Simulation summary

DFT (PBEsol) run on PtRuTiHfSb2 (Cc), uniaxial strain ε = +1.6% along [010] finished: lowest zone-center optical phonon frequency (negative if imaginary) = 91.69 cm⁻¹
r2SCAN+D3(BJ) run on PtHf2S6 (P-3m1), uniaxial strain ε = +1% along [11-20] finished: lowest zone-center optical phonon frequency (negative if imaginary) = 21.38 cm⁻¹
r2SCAN meta-GGA run on Ni2Cu2Ti (I4/mmm) finished: lowest zone-center optical phonon frequency (negative if imaginary) = 139.5 cm⁻¹
DFT (PBEsol) run on RuB (P-6m2), (10-10) biaxial strain, ε = -2% finished: lowest zone-center optical phonon frequency (negative if imaginary) = 582.8 cm⁻¹
r2SCAN meta-GGA run on Al2PSb (R3m), on the lattice of Ga2PSb finished: lowest zone-center optical phonon frequency (negative if imaginary) = 46.15 cm⁻¹
PET-OMat-S (machine-learned potential) run on SnNi2Ba2SbGe4 (Amm2) finished: lowest zone-center optical phonon frequency (negative if imaginary) = 63.98 cm⁻¹
GFN1-xTB (tight binding) run on ordered InP0.5As0.5 (P3m1) finished: lowest zone-center optical phonon frequency (negative if imaginary) = 20.34 cm⁻¹
DFT (PBEsol) run on MgAsO3 (R-3) (remark: doubtful: two programs disagree under PBEsol) finished: lowest zone-center optical phonon frequency (negative if imaginary) = 77.22 cm⁻¹